Calculated properties

Within HSE06, GeMg$_{4}$O$_{6}$ (R$\bar{3}$m, no. 166) is found to have a unit cell volume (hexagonal axes, Z = 6) of 683.8 Å³. CsAu2P (I41/amd) was studied in r2SCAN+rVV10, where its unit cell volume equals 522.9 Å³ and its number of atoms in the cell equals 16. HgSeTe$_{4}$Zn$_{4}$ (Cm, no. 8) was studied in PET-OMat-S (machine-learned potential), where its unit cell volume equals 594.7 Å³, its number of formula units Z equals 2 and its volume per atom equals 29.74 Å³. Within PBE+U, Eu$_{2}$HfO$_{6}$Ti (Fm$\bar{3}$m, no. 225) is found to have a unit cell volume (40 atoms) of 526.8 Å³ and a volume per atom of 13.17 Å³.